Simulation summary

1. Ca2Ag (space group I4/mmm, tetragonal): MACE-MPA-0 (machine-learned potential) volume of the conventional unit cell (6 atoms) 188.3 Å³, volume per atom 31.38 Å³
2. ordered AlP0.5As0.5 (space group R3m, rhombohedral): PET-OMat-S (machine-learned potential) volume of the conventional unit cell (hexagonal axes) 265.9 Å³, number of atoms in the cell 12
3. Rb2Ge2Se5 (space group P21/c, monoclinic): DFT-r2SCAN volume of the conventional unit cell (72 atoms) 2539 Å³, volume per atom 35.26 Å³
4. BaSnGe3O9 (space group P-6c2, hexagonal): rigid-ion Morse (force field) volume of the conventional unit cell 449.3 Å³, number of atoms in the cell 28, volume per atom 16.05 Å³
5. Ti2PSn (space group P63/mmc): DFT (LDA) volume of the conventional unit cell 136.3 Å³, number of atoms in the cell 8, volume per atom 17.04 Å³
6. TiO2 (space group P42/nmc): DFT-PBEsol volume of the conventional unit cell 58.01 Å³, number of formula units Z 2, volume per atom 9.668 Å³
7. BaMg6Ag2Au2 (space group Amm2, orthorhombic): DFT-PBEsol volume of the conventional unit cell (22 atoms) 477.9 Å³, volume per atom 21.72 Å³
8. coloradoite (HgTe): PBE+D3(BJ) volume of the conventional unit cell (8 atoms) 288.7 Å³, volume per atom 36.08 Å³
9. Pb6CdTe7 (space group I4/mmm, tetragonal): DFT-PBEsol volume of the conventional unit cell (Z = 2) 911.8 Å³
10. Y10Pt5Bi (space group P4/nbm): BEEF-vdW volume of the conventional unit cell (Z = 2) 822.1 Å³, volume per atom 25.69 Å³
11. ScTaO3S (space group C2/m, monoclinic): r2SCAN+rVV10 volume of the conventional unit cell 320.2 Å³, number of atoms in the cell 24
12. Ta3Ti3In2 (space group I4mm, tetragonal): DFT-r2SCAN volume of the conventional unit cell 293.9 Å³, number of atoms in the cell 16, volume per atom 18.37 Å³
13. ordered ZnSn0.5Si0.5O3 (space group R-3, rhombohedral): MACE-MPA-0 (machine-learned potential) volume of the conventional unit cell (hexagonal axes) 639.9 Å³, number of atoms in the cell 60, volume per atom 10.66 Å³
14. ScAuF4 (space group P4/mmm, tetragonal): r2SCAN+D3(BJ)-ATM volume of the conventional unit cell (Z = 1) 77.25 Å³
15. Pt2SSe3 (space group Pm): GFN1-xTB (tight binding) (remark: doubtful: it relaxed to a cell whose proportions differ from the given one's by over 8%) volume of the conventional unit cell 114.3 Å³, number of formula units Z 1
16. MgCdHF3 (space group Cmcm): DFT-PBEsol volume of the conventional unit cell (Z = 4) 299.8 Å³, volume per atom 12.49 Å³